Calculated properties

RhMg4La [Pmma, #51] / r²SCAN / field gradient Vzz (La): 7.46 ×10²¹ V/m² / field gradient's asymmetry (La): 0.83 / quadrupole coupling size (La): 37.2 MHz / highest NQR line (La): 7.38 MHz / field gradient Vzz (Rh): 14.0 ×10²¹ V/m² / field gradient's asymmetry (Rh): 0.20
AgZnInTe3 [Cm] / HSE / computed least direct gap: 1.02 eV / computed band gap with spin-orbit coupling: 0.86 eV
MgO [Fm-3m, #225], substitutional C on the O site / r²SCAN with HSE06 band edges / zero phonon line (hole capture at charge -1): 3.89 eV / relaxation energy (hole capture at charge -1): 1.15 eV / mean phonon energy (hole capture at charge -1): 70 meV / lower bound on the Huang Rhys factor (hole capture at charge -1): 16.3 / classical barrier to nonradiative capture (hole capture at charge -1): 1.64 eV / emission peak if radiative (hole capture at charge -1): 2.74 eV
RuSi [Immm, #71] / r²SCAN / field gradient Vzz (Ru): -9.75 ×10²¹ V/m² / field gradient's asymmetry (Ru): 0.52 / quadrupole coupling size (Ru): 108 MHz / highest NQR line (Ru): 31.0 MHz / field gradient Vzz (Si): -4.69 ×10²¹ V/m² / field gradient's asymmetry (Si): 0.21
CrGa3O6 [I-4m2, #119] / r²SCAN+U / net moment: 0.00 μB/atom
CrVO4-type InPO4 [Cmcm, #63], substitutional N on the O site, Wyckoff position 8g (0.24, 0.47, 0.25) / r²SCAN with HSE06 band edges / zero phonon line (hole capture at charge -1): 2.33 eV / relaxation energy (hole capture at charge -1): 1.20 eV / mean phonon energy (hole capture at charge -1): 71 meV / lower bound on the Huang Rhys factor (hole capture at charge -1): 16.9 / classical barrier to nonradiative capture (hole capture at charge -1): 0.27 eV / emission peak if radiative (hole capture at charge -1): 1.13 eV
PdY2Si2(20-1) surface [C2/m, #12], terminated by Y over Si, Y and Si / r²SCAN / tensile surface stress averaged over directions: 0.4 N/m
Ag3AuPt2 [P-3m1, #164], substitutional Pb on the Ag site, sublattice concentration 1/18 / HSE / density of states within about 0.4 eV of the Fermi level: 0.331 states/eV per atom
cubic perovskite VKF3 / r²SCAN+U / bulk over shear modulus: 2.01 / longitudinal sound speed: 6.03 km/s / transverse sound speed: 3.30 km/s / mean sound speed: 3.68 km/s / Debye temperature: 453 K / minimum lattice thermal conductivity: 1.2 W/(m K)
2H-WSe2, uniaxial strain ε = -2% along [0001] / rev-vdW-DF2 / computed smallest direct gap: 1.478 eV; vs measured: unstrained WSe2 (2H, P63/mmc): smallest direct gap = 1.78 eV (single crystal, 117 K, A exciton series limit, n = 2 to 5, thickness above 200 nm, exciton absorption series)
high-pressure hexagonal Li2CO3 / r²SCAN / energy above hull: 47 meV/atom / cohesive energy: 5.19 eV/atom / density: 2.54 g/cm³; vs measured: Li2CO3 (C2/c): density = 2.11 g/cm³ (273 K)
GaInAg2S4 [I-4, #82], S vacancy / r²SCAN with HSE06 band edges / transition level above valence band (+2/0): 0.67 eV / transition level below conduction band (+2/0): 1.16 eV / transition level above valence band (0/-1): 1.58 eV / transition level below conduction band (0/-1): 0.25 eV
Ru3Sc2Ta [P4/mmm, #123] / GGA-PBEsol / computed band gap: 0.00 eV
SiP [C2/m] / r²SCAN+rVV10 / energy above hull: 0.0 meV/atom / cohesive energy: 4.35 eV/atom / density: 2.37 g/cm³; vs measured: SiP (Cmc21): density = 2.4 g/cm³ (powder)
Zr5Si4 [P6_3/mcm, #193] / r²SCAN / energy of formation: -0.86 eV/atom; vs measured: Zr5Si4 (P41212): formation enthalpy = -195.3 kcal/mol, or -0.941 eV/atom (298 K)
Cu3In2GaSe6 [C2] / r²SCAN / bulk modulus: 64 GPa